Computed values

We ran r2SCAN meta-GGA on KNaCdTe2 (space group I-4m2) and found that its V/N is 34.1 Å3/atom.

We ran r2SCAN meta-GGA on LiSr2SiO4F (space group P21/m) (at 300 K) and found that its phonon frequency at 50% of cumulative κ_lat (grain size 100 nm) is 102 cm^-1 and its phonon frequency at 90% of cumulative κ_lat (grain size 100 nm) is 366 cm^-1.

We ran r2SCAN meta-GGA on AgZn6Ga (space group R-3) and found that its V/N is 15.2 Å3/atom.

We ran r2SCAN+rVV10 on C13H9Cl2NO3S (space group P-1) and found that its energy above the convex hull is 297 meV/atom, its atomisation energy per atom is 5.04 eV atom⁻¹ and its mass per unit volume is 1.68 g cm⁻³.

When Sn4As3P (space group P4/mmm) is calculated with r2SCAN meta-GGA, the L* is 89, the CIELAB a* is -2, the CIELAB yellow-blue coordinate b* is 0.00 and the CIELAB chroma is 2.

We ran DFT (PBEsol) on HfTiFe4Al2 (space group P4/nmm) (2 + 2 superlattice) and found that its net magnetic moment μ is 0.22 μB/atom.

When the 2D heterostructure WSTe/WS2 is calculated with r2SCAN+rVV10, the binding energy per unit area is 18.47 meV/Å², the interlayer spacing is 3.677 Å and the interface dipole (ID) is -0.109 eV.

When substitutional N on the Se site in wurtzite BeSe (in the growth that favours it most) is calculated with r2SCAN with HSE06 band edges, the defect formation energy at the valence band maximum (q = 0) is 2.46 eV and the defect formation energy at the valence band maximum (q = -1) is 2.65 eV.

When ZrS (space group F-43m) is calculated with DFT (PBEsol), the DOS within ~0.2 eV of E_F is 1.070 states/eV per atom, the Fermi-surface average of v_F is 3.392 10⁵ m/s and the ΔE relative to P4/nmm is 592.1 meV/atom.

When Ra2SrCaBr8 (space group C2/m) is calculated with DFT (PBEsol), the calculated band gap E_g is 3.96 eV.

When LiAg2YBr6 (space group R-3) is calculated with r2SCAN+rVV10, the ab-plane hole mass is 3.5 m₀ and the c-axis hole effective mass is 8.7 m₀.

We ran r2SCAN+SOC on electron transport in half-Heusler TbNiSb (remark: The undoped crystal's own electrons and holes change the coefficient by 10 μV/K or more up to 10¹⁹ per cm³ at 600 K and up to 10²⁰ at 900 K, and the second set's often at heavier doping and lower temperature too. Those values, of which some even have their sign reversed, hang on the gap, and on giving electrons and holes the same relaxation time. In the DFT code and without spin-orbit coupling, HSE06 gives these bands a gap of 0.47 eV) and found that its Seebeck coefficient (1e+18 cm⁻³ doping, 600 K) is -47 μV/K, its Seebeck coefficient (1e+19 cm⁻³ doping, 600 K) is -415 μV/K, its Seebeck coefficient (1e+20 cm⁻³ doping, 600 K) is -293 μV/K and its Seebeck coefficient (1e+21 cm⁻³ doping, 600 K) is -112 μV/K.